Simulation summary

Task: estimate the r²SCAN+D3(BJ) result for ordered Sn0.5Ge0.5Se2 in C2/m.
Answer: lattice constant a 13.89 Å, lattice constant b 3.715 Å, lattice constant c 6.442 Å, density 5.703 g/cm³, mean distance to the nearest neighbour 2.595 Å and mean distance from Ge to its 6 nearest neighbours 2.587 Å